Simulation summary

* Ni3SnSiP (space group Cmc21): DFT-r2SCAN net spin moment 0.00 Bohr magnetons per atom